DFT results

ordered W0.5Mo0.5S2 (space group Pm, monoclinic), nanosheet, 1 monolayer
functional: PBE+D3(BJ)
surface electron affinity χ: 3.98 eV

Cu2LiP (space group P-3m1, trigonal)
functional: r²SCAN
net magnetic moment μ: 0.00 μB per atom

CaCd4Na (space group F-43m, cubic)
functional: r²SCAN
crystallographic density Dx: 5.76 g/cc
E_compound − E_competing phases: 9 meV atom⁻¹
cohesive energy per atom: 1.48 eV per atom
total DOS at the Fermi energy: 0.42 per eV per atom

Hf2TaC3 (space group P-3m1)
functional: PBEsol
unit cell dimension a: 3.214 angstrom
cell parameter along the c axis: 7.891 angstrom